| crystal | space group | system | functional | result |
|---|---|---|---|---|
| CuScSe₂ | P4̄2₁m, no. 113 | - | GW (G₀W₀@r2SCAN) | theoretical minimum direct band gap 1.589 eV |
| Ba₂SeS | R3̄m, no. 166 | Eu_{Ba} | r2SCAN+rVV10 with HSE06 band edges | (+1/0) CTL above the VBM 1.09 eV; (+1/0) CTL below the CBM 1.81 eV |
| AlGaN₂ | Pmc2₁, no. 26 | - | r2SCAN shifted to the HSE06 gap | na(589 nm) 2.14; refractive index nb at 589 nm 2.14; index of refraction for c-polarized light (589 nm) 2.17 |
| Ga₂Ag₂S₃Te | C2, no. 5 | (010) biaxial strain, ε = -1.5% | revPBE0 | lowest optical phonon frequency at Γ (imaginary shown as negative) 34.18 cm-1 |